First-principles data

At the DFT (r2SCAN) level, Cu2SiO3 in Imm2 shows a formation energy per atom of -1.54 eV per atom.

According to r2SCAN+rVV10, a-Al0.5Hf0.29Sc0.21O1.645 (remark: a learned potential made the glass) has a Cahill-Watson-Pohl minimum thermal conductivity at T = 300 K of 1.1 W/(m K), a high-temperature amorphous limit of thermal conductivity (Cahill–Pohl) of 1.4 W/(m K), a longitudinal sound velocity v_l of 6.08 km s⁻¹ and a transverse speed of sound of 3.21 km s⁻¹.

According to r2SCAN+rVV10, Im-3m Cr(100) on P63/mmc InSe(0001) has a shortest distance across the interface of 2.49 Å and an interface dipole of -1.36 eV.

At the DFT (r2SCAN) level, MgZr4Pd in P4/mmm shows a product of resistivity and electron mean free path along the least favourable axis of 29.0 ×10⁻¹⁶ Ω m².

According to DFT (r2SCAN), Ca3Al2Sn2 in Immm has a product of resistivity and electron mean free path along the least favourable axis of 214 ×10⁻¹⁶ Ω m².

At the r2SCAN+U level, Ti20Ba3O40 in C2/m shows a spacing between the uppermost valence band and the next one of like spin of 0.01 eV and a separation of the valence-band edges of the two spin channels of 0.07 eV.

According to DFT (r2SCAN), a neutral N-site vacancy in TaYN2 in Pnma (site 4c at 0.24 0.25 0.5, N-rich) has a formation energy of 3.45 eV.

At the r2SCAN+D3(BJ) level, Ca2Bi2AlBO8 in Cm (remark: doubtful) shows a hole effective mass (harmonic mean over directions) of 2.950 mₑ.

At the r2SCAN + spin-orbit coupling level, lithium platinate (Li2PtO3) in C2/m shows a SOC-induced valence-band spin splitting of 0.00 meV, an α (VB spin splitting) of 0.00 eV Å, a conduction band spin-splitting energy of 0.00 meV and a coefficient α of the linear-in-k spin splitting in the conduction band of 0.00 eV Å.

According to DFT (r2SCAN), CsB3O5 in P212121 has an avg. Bader vol. (Cs) of 37.2 Å3, an avg. Bader vol. (B) of 1.5 Å3 and an avg. Bader vol. (O) of 16.2 Å3.

At the r2SCAN+rVV10 level, TeSO5 in P-1 shows an avg. Bader vol. (Te) of 15.5 Å3, an avg. Bader vol. (S) of 3.5 Å3 and an avg. Bader vol. (O) of 14.8 Å3.

According to DFT (r2SCAN), Zn10ScBa in Pmmm has a formation energy per atom of -0.20 eV per atom.

According to DFT (r2SCAN), InAg2Y8 in C2/m has an Y 4d orbital occupancy per atom of 2.0, an occupied Y 4d band center relative to the Fermi level of -1.19 eV, an Ag 4d orbital occupancy per atom of 9.7, an occupied Ag 4d band center relative to the Fermi level of -5.29 eV, an In 5s orbital occupancy per atom of 1.2 and an occupied In 5s band center relative to the Fermi level of -5.85 eV.

At the PET-OMat-S (machine-learned potential) level, In2Ir2Fe2TiZr in P-4m2 shows an elastic constant C44 of 90.51 GPa, a Poisson's ratio from the Hill-averaged bulk and shear moduli of 0.301, an isotropic aggregate V_P of 4.758 km s⁻¹, a shear sound speed (polycrystalline) of 2.539 km s⁻¹ and a θ_D from the mean sound velocity of 335.8 K.

According to MACE-MPA-0 (machine-learned potential), AgSrO2 in C2/m has a volume of 16.1 A^3/atom.

According to DFT (r2SCAN), Mo2Ta4C5 in R-3m has a K_0 of 311 GPa.